Simulation summary

At the DFT-r2SCAN level, K2PbF2Cl2 (I4/mmm) shows a hole effective mass (harmonic mean over directions) of 0.596 mₑ.